{"compound": "NbMgLaSrO6", "space_group": "I-4, tetragonal", "method": "r²SCAN", "m_h (∥ ab) [m₀]": 2.4, "m_h* (∥ c) [m₀]": 2.9}
{"compound": "InCu4Dy", "space_group": "F-43m, cubic", "method": "r²SCAN", "g(E_F) [per eV per atom]": 0.044}
{"compound": "GaCoHf (10-10) surface", "space_group": "P-62m, hexagonal", "system": "top layer a half layer of GaCoHf, then Ga", "method": "r²SCAN", "site-projected magnetic moment of the outermost Co atoms [μB]": 1.44}
{"compound": "Sn2Zn2Ba", "space_group": "I4/mmm, tetragonal", "method": "r²SCAN", "ε′(633 nm)": -2.2, "Im(ε) at 633 nm": 20}
{"compound": "M-fergusonite NbLuO4", "method": "HSE", "remark": "doubtful", "m_e* [m₀]": 1.41}
{"compound": "Ca2Au6Zn3", "space_group": "R-3c", "method": "r²SCAN", "Im ε_inter at ħω = 3 eV": 5.2, "Im ε_inter at ħω = 5 eV": 5.6}
{"compound": "YSnSe", "space_group": "I4/mmm", "method": "r²SCAN+rVV10", "unscreened Drude plasma frequency ħω_p [eV]": 5.11, "lowest bare plasma energy over all polarisations [eV]": 1.43, "lowest-energy plasmon [eV]": 16.05, "solar absorptance of an opaque sample [%]": 49, "hyperbolic bandwidth [eV]": 0.83}
{"compound": "Pd12Hf3Y", "space_group": "P4/mmm, tetragonal", "method": "r²SCAN", "reflectivity at 450 nm [%]": 63, "reflectivity at 550 nm [%]": 61, "reflectivity at 633 nm [%]": 56, "reflectivity at 650 nm [%]": 55}
{"compound": "Mo2Ni2Si3Ge", "space_group": "P4mm, tetragonal", "method": "WC", "mean atomic volume [A^3/atom]": 12.9}
{"compound": "SnPd2", "space_group": "Pnma, orthorhombic", "system": "gallium substituting for tin (Ga_Sn), 1 out of 8", "method": "r²SCAN+D3(BJ)+SOC", "remark": "doubtful: it includes the strain energy of another functional's geometry", "energy of substitution [eV]": -0.30}
{"compound": "Au2CoLa8", "space_group": "C2/m, monoclinic", "method": "r²SCAN", "density ρ [g cm⁻³]": 7.24}
{"compound": "Sr3Ga3Ge2TaO14", "space_group": "P321, trigonal", "system": "electron transport", "method": "r²SCAN + SOC", "peak thermoelectric power factor per relaxation time at 300 K [×10¹⁰ W/(m K² s)]": 2.8, "peak thermoelectric power factor per relaxation time at 600 K [×10¹⁰ W/(m K² s)]": 7.6, "peak thermoelectric power factor per relaxation time at 900 K [×10¹⁰ W/(m K² s)]": 13}
{"compound": "Zr5Y2O12S", "space_group": "P21/m, monoclinic", "method": "G₀W₀@r²SCAN (with r²SCAN's spin-orbit coupling added)", "calculated spin-orbit-corrected G0W0 minimum direct gap [eV]": 5.21, "calculated difference between the direct and fundamental band gaps (G0W0+SOC) [eV]": 0.04}
{"compound": "C11H11N5O4", "space_group": "P-1", "method": "HSE", "calculated VBM–CBM gap [eV]": 3.48}
{"compound": "ZnGdCsTe3", "space_group": "Cmcm, orthorhombic", "method": "vdW-DF-cx", "formation enthalpy [eV/atom]": -1.11}
{"compound": "W3As4", "space_group": "C2/m, monoclinic", "method": "r²SCAN", "mean atomic volume [A^3/atom]": 17.5}